First-principles data

| crystal | space group | method | V/N [Å^3/atom] |
|---|---|---|---|
| GeCSi4 | P-1 | DFT (r2SCAN) | 17 |